First-principles data

V2WFe [Pmma]
functional: r2SCAN
magnetisation: 0.14 T
spin polarisation at Fermi level: 35 %

NiP₂TeO₈ [#11]
functional: r²SCAN+U
hole mass (at 8° from [101]): 3.6 m_e
hole mass (along b): 8.7 m_e
hole mass (at 26° from a): 20 m_e